First-principles data

r²SCAN run on BaMg6Cd2 (P4/mmm) finished: ρλ product along the least favorable axis = 24.1 ×10⁻¹⁶ Ω m²
r2SCAN + SOC run on C14H12CdN8S2 (P-1, no. 2), conduction-band electrons (remark: The electrons are so heavy that they may hop rather than move in bands, which the calculation assumes) finished: S at carrier concentration 1e+18 cm⁻³ and T = 300 K = -709 μV K⁻¹, S at carrier concentration 1e+19 cm⁻³ and T = 300 K = -510 μV K⁻¹, S at carrier concentration 1e+20 cm⁻³ and T = 300 K = -311 μV K⁻¹, S at carrier concentration 1e+21 cm⁻³ and T = 300 K = -111 μV K⁻¹
r2SCAN+rVV10 with HSE06 band edges run on ZrSnS3 (Pnma, no. 62), substitutional aluminum impurity at the zirconium site (Al_Zr), in the growth regime where the defect forms most readily finished: E_form at the VBM (q = +1) = 1.40 eV, E_form at the VBM (q = 0) = 1.26 eV, E_form at the VBM (q = -1) = 1.28 eV
r²SCAN run on Ni12SnB5 (Immm, no. 71) finished: spectral extent of optical hyperbolicity = 0.00 eV, average interband ε₂ between 800 and 2500 nm = 54